Simulation summary

Compound	Symmetry	Case	Functional	Result
MnNiSeS	Pmm2	-1% uniaxial strain along [010]	PBEsol+DMFT	electronic specific-heat coefficient γ 11.564 mJ/(mol K²)
lithium strontium phosphide (Li2SrP2)	I4/mmm	element: Sr	a learned potential, harmonic, at constant volume, without any electrons' part, on a structure that the potential relaxed and DFT didn't	lattice specific heat C_v at 298 K (harmonic phonons, ML potential) 107.0 J/(mol K)
titanium ruthenium phosphide (TiRu3P2)	Pmc2_1	-	r2SCAN meta-GGA	formation energy relative to the convex hull 0.0 meV atom⁻¹; cohesive energy E_c 5.89 eV atom⁻¹; electronic DOS g(E_F) 0.27 per eV per atom; unrenormalized Sommerfeld coefficient γ_0 3.90 mJ/(mol K²); crystal density 8.54 g/cc
platinum phosphide (Pt5P2)	C2/c	-	r2SCAN meta-GGA	formation energy relative to the convex hull 0.0 meV atom⁻¹; cohesive energy E_c 5.47 eV atom⁻¹; electronic DOS g(E_F) 0.40 per eV per atom; unrenormalized Sommerfeld coefficient γ_0 6.51 mJ/(mol K²); crystal density 15.91 g/cc; formation energy per atom including spin-orbit coupling -0.413 eV atom⁻¹
ZrNbW4Cr2N4	I4mm	-	PBEsol+DMFT	electronic specific-heat coefficient γ 12.12 mJ/(mol K²)
MnFe4Ru intermetallic	F-43m	-	r2SCAN meta-GGA	formation energy relative to the convex hull 151 meV atom⁻¹; cohesive energy E_c 4.59 eV atom⁻¹; electronic DOS g(E_F) 0.75 per eV per atom; unrenormalized Sommerfeld coefficient γ_0 10.62 mJ/(mol K²); crystal density 8.26 g/cc
BaSrCa2Sb2O	I4mm	-	r2SCAN+rVV10	vib. entropy (50 K) 32.9 J/(mol K); vib. entropy (100 K) 97.3 J/(mol K); vib. entropy (200 K) 194.6 J/(mol K); vib. entropy (298 K) 259.0 J/(mol K); vib. entropy (600 K) 378.0 J/(mol K); vib. entropy (1000 K) 466.2 J/(mol K)
titanium platinum phosphide (TiPtP)	P-62m	-	r2SCAN meta-GGA	formation energy relative to the convex hull 82 meV atom⁻¹; cohesive energy E_c 5.59 eV atom⁻¹; electronic DOS g(E_F) 0.66 per eV per atom; unrenormalized Sommerfeld coefficient γ_0 4.65 mJ/(mol K²); crystal density 10.42 g/cc; formation energy per atom including spin-orbit coupling -0.994 eV atom⁻¹
LaRhGa	P-62m	-	r2SCAN meta-GGA	formation energy relative to the convex hull 35 meV atom⁻¹; cohesive energy E_c 4.92 eV atom⁻¹; electronic DOS g(E_F) 0.88 per eV per atom; unrenormalized Sommerfeld coefficient γ_0 6.21 mJ/(mol K²); crystal density 8.32 g/cc
U3Pt4Ga2 intermetallic	C2/m	-	r2SCAN meta-GGA	formation energy relative to the convex hull 0.0 meV atom⁻¹; cohesive energy E_c 5.87 eV atom⁻¹; electronic DOS g(E_F) 0.67 per eV per atom; unrenormalized Sommerfeld coefficient γ_0 14.13 mJ/(mol K²); crystal density 15.51 g/cc; formation energy per atom including spin-orbit coupling -0.895 eV atom⁻¹
LaPd2Au10	Fmmm	-	r2SCAN meta-GGA	formation energy relative to the convex hull 19 meV atom⁻¹; cohesive energy E_c 3.87 eV atom⁻¹; electronic DOS g(E_F) 0.33 per eV per atom; unrenormalized Sommerfeld coefficient γ_0 10.0 mJ/(mol K²); crystal density 15.71 g/cc; formation energy per atom including spin-orbit coupling -0.302 eV atom⁻¹
barium niobium arsenide (Ba3NbAs4)	Pnma	-	r2SCAN+rVV10	formation energy relative to the convex hull 25 meV atom⁻¹; cohesive energy E_c 4.37 eV atom⁻¹; electronic DOS g(E_F) 0.13 per eV per atom; unrenormalized Sommerfeld coefficient γ_0 2.48 mJ/(mol K²); crystal density 5.36 g/cc
La2Co3As4	P-4m2	-	r2SCAN meta-GGA	formation energy relative to the convex hull 93 meV atom⁻¹; cohesive energy E_c 4.54 eV atom⁻¹; electronic DOS g(E_F) 0.41 per eV per atom; unrenormalized Sommerfeld coefficient γ_0 8.82 mJ/(mol K²); crystal density 7.49 g/cc
tungsten ruthenium aluminum boride (W2Ru5AlB2)	P4/mbm	-	r2SCAN meta-GGA	formation energy relative to the convex hull 0.0 meV atom⁻¹; cohesive energy E_c 6.74 eV atom⁻¹; electronic DOS g(E_F) 0.21 per eV per atom; unrenormalized Sommerfeld coefficient γ_0 4.9 mJ/(mol K²); crystal density 12.41 g/cc; formation energy per atom including spin-orbit coupling -0.392 eV atom⁻¹
SrAu2Al3 intermetallic	C2/m	-	r2SCAN meta-GGA	formation energy relative to the convex hull 25 meV atom⁻¹; cohesive energy E_c 3.84 eV atom⁻¹; electronic DOS g(E_F) 0.37 per eV per atom; unrenormalized Sommerfeld coefficient γ_0 5.22 mJ/(mol K²); crystal density 7.65 g/cc; formation energy per atom including spin-orbit coupling -0.635 eV atom⁻¹
barium calcium rhodium nitride (BaCaRh2N2)	P-4m2	-	r2SCAN meta-GGA	formation energy relative to the convex hull 6 meV atom⁻¹; cohesive energy E_c 4.76 eV atom⁻¹; electronic DOS g(E_F) 0.37 per eV per atom; unrenormalized Sommerfeld coefficient γ_0 5.22 mJ/(mol K²); crystal density 6.20 g/cc
YIr6B5	C2/m	-	r2SCAN meta-GGA	formation energy relative to the convex hull 27 meV atom⁻¹; cohesive energy E_c 7.00 eV atom⁻¹; electronic DOS g(E_F) 0.23 per eV per atom; unrenormalized Sommerfeld coefficient γ_0 6.6 mJ/(mol K²); crystal density 14.03 g/cc; formation energy per atom including spin-orbit coupling -0.490 eV atom⁻¹
Fe2PtAl3 intermetallic	P4/mmm	-2% uniaxial strain along [100]	PBEsol+DMFT	electronic specific-heat coefficient γ 18.660 mJ/(mol K²)
Ba4Zr3O10	I4/mmm	-	r2SCAN, quasi-harmonic to first order, at constant pressure, with the electrons' part, if any	heat capacity at constant pressure at 300 K (r2SCAN) 364 J/(mol K)
Pt3Sn2Sb	Cmcm	-	r2SCAN meta-GGA	formation energy relative to the convex hull 1 meV atom⁻¹; cohesive energy E_c 4.90 eV atom⁻¹; electronic DOS g(E_F) 0.39 per eV per atom; unrenormalized Sommerfeld coefficient γ_0 5.52 mJ/(mol K²); crystal density 12.79 g/cc; formation energy per atom including spin-orbit coupling -0.516 eV atom⁻¹
Y5Sc intermetallic	P-62m	-	r2SCAN meta-GGA	formation energy relative to the convex hull 20 meV atom⁻¹; cohesive energy E_c 4.09 eV atom⁻¹; electronic DOS g(E_F) 0.76 per eV per atom; unrenormalized Sommerfeld coefficient γ_0 10.80 mJ/(mol K²); crystal density 4.21 g/cc
Ca3Ga3Al intermetallic	C2/m	-	r2SCAN meta-GGA	formation energy relative to the convex hull 4 meV atom⁻¹; cohesive energy E_c 3.14 eV atom⁻¹; electronic DOS g(E_F) 0.50 per eV per atom; unrenormalized Sommerfeld coefficient γ_0 8.26 mJ/(mol K²); crystal density 3.49 g/cc
Mg14NbSn intermetallic	Amm2	-	r2SCAN meta-GGA	formation energy relative to the convex hull 83 meV atom⁻¹; cohesive energy E_c 2.07 eV atom⁻¹; electronic DOS g(E_F) 0.39 per eV per atom; unrenormalized Sommerfeld coefficient γ_0 14.9 mJ/(mol K²); crystal density 2.62 g/cc; formation energy per atom including spin-orbit coupling 0.032 eV atom⁻¹
Ta2W4Mo intermetallic	R-3m	-	PBEsol+DMFT	electronic specific-heat coefficient γ 6.678 mJ/(mol K²)